DFT results

r²SCAN predicts that the (010) surface of PN₂H [#19] (H-terminated, with N and N beneath) has a shift of the outer H atoms toward the vacuum, relative to the slab midplane of 0.55 angstrom.

r²SCAN predicts that the (001) surface of La4Cu3MoO12 [P21/m] (ending in O over La2MoO5) has a shift of the outer O atoms toward the vacuum, relative to the slab midplane of 0.01 angstrom.

r²SCAN predicts that the (101) surface of zircon-type YbVO₄ (Yb-terminated, with 2 O beneath) has a shift of the outer Yb atoms toward the vacuum, relative to the slab midplane of -0.37 angstrom.

r²SCAN gives the (103) surface of Bi₂O₂Te [#139] (O-terminated, with Bi beneath) a shift of the outer O atoms toward the vacuum, relative to the slab midplane of -0.19 angstrom.

r2SCAN+rVV10 gives the (011) surface of AsTeS₃ [#14] (S-terminated, with Te beneath) a shift of the outer S atoms toward the vacuum, relative to the slab midplane of -0.04 angstrom.

r²SCAN gives the (101) surface of K6Pb2O5 [P-1] (ending in O over 2 K) a shift of the outer O atoms toward the vacuum, relative to the slab midplane of -1.23 angstrom.

r2SCAN+rVV10 gives the (100) surface of BaSr₃Ir [#4] (terminated by 2 Sr, with Ir beneath) a shift of the outer Sr atoms toward the vacuum, relative to the slab midplane of -0.09 angstrom.

r2SCAN+rVV10 gives the (001) surface of RbInS₂ [#15] (S-terminated, with Rb beneath) a shift of the outer S atoms toward the vacuum, relative to the slab midplane of 0.03 angstrom.

r²SCAN predicts that the (110) surface of Ag2PdP2O7 [C2/c] (ending in O (out of 3 O) over O, AgP, O, 2 O (out of 3 O) and P) has a shift of the outer O atoms toward the vacuum, relative to the slab midplane of -0.24 angstrom.

r²SCAN predicts that the (110) surface of cubic SrHfO₃ [#221] (terminated by half a plane of O, with SrHfO beneath) has a shift of the outer O atoms toward the vacuum, relative to the slab midplane of -0.58 angstrom.

r2SCAN+rVV10 gives the (100) surface of rock-salt ScSb (ScSb-terminated, with ScSb beneath) a shift of the outer Sc atoms toward the vacuum, relative to the slab midplane of -0.12 angstrom and a shift of the outer Sb atoms toward the vacuum, relative to the slab midplane of 0.12 angstrom.

r²SCAN predicts that the (001) surface of LuMoO₄Br [#2] (O-terminated, with Br and Mo beneath) has a shift of the outer O atoms toward the vacuum, relative to the slab midplane of -0.20 angstrom.

r²SCAN predicts that the (10-1) surface of Ag₃PO₄ [#15] (terminated by half a plane of Ag, with O beneath) has a shift of the outer Ag atoms toward the vacuum, relative to the slab midplane of -0.54 angstrom.

r2SCAN+rVV10 predicts that the (001) surface of SrPdSb2 [Cmcm] (ending in SrPdSb2 over SrPdSb2) has a shift of the outer Sr atoms toward the vacuum, relative to the slab midplane of -0.25 angstrom and a shift of the outer Pd atoms toward the vacuum, relative to the slab midplane of -0.35 angstrom.

r²SCAN gives the (001) surface of CaCuIn2 [Cmcm] (ending in In over CaCu) a shift of the outer In atoms toward the vacuum, relative to the slab midplane of 0.05 angstrom.

r²SCAN predicts that the (111) surface of D03 Fe₃Si (terminated by half a plane of Fe, with Fe and Si beneath) has a shift of the outer Fe atoms toward the vacuum, relative to the slab midplane of -0.18 angstrom.

r²SCAN predicts that the (0001) surface of Ti₂WO₆ [#162] (terminated by half a plane of W, with 3 O beneath) has a shift of the outer W atoms toward the vacuum, relative to the slab midplane of -0.57 angstrom.

r²SCAN predicts that the (100) surface of MgAlO(PO4) [P21/c] (ending in Mg over O) has a shift of the outer Mg atoms toward the vacuum, relative to the slab midplane of -1.43 angstrom.

r²SCAN gives the (100) surface of orthorhombic Sc₂W₃O₁₂ (O-terminated, with O and WO beneath) a shift of the outer O atoms toward the vacuum, relative to the slab midplane of -0.14 angstrom.

r²SCAN predicts that the (011) surface of PtZn₂Al₆ [#71] (Al-terminated, with Zn, Al and Al beneath) has a shift of the outer Al atoms toward the vacuum, relative to the slab midplane of -0.14 angstrom.

r²SCAN gives the (100) surface of InAl3P4 [P-43m] (ending in half a plane of InAl over 2 P) a shift of the outer In atoms toward the vacuum, relative to the slab midplane of 0.99 angstrom and a shift of the outer Al atoms toward the vacuum, relative to the slab midplane of -2.06 angstrom.

r2SCAN+U predicts that the (10-10) surface of NiCO₃ [#167] (O-terminated, with NiCO beneath) has a shift of the outer O atoms toward the vacuum, relative to the slab midplane of -0.04 angstrom.

r²SCAN predicts that the (001) surface of Ba₂CuWO₆ [#139] (terminated by half a plane of Ba, with O beneath) has a shift of the outer Ba atoms toward the vacuum, relative to the slab midplane of -0.39 angstrom.

r2SCAN+rVV10 predicts that the (10-12) surface of BaAgP [#194] (AgP-terminated, with 2 Ba beneath) has a shift of the outer P atoms toward the vacuum, relative to the slab midplane of -0.27 angstrom and a shift of the outer Ag atoms toward the vacuum, relative to the slab midplane of -0.20 angstrom.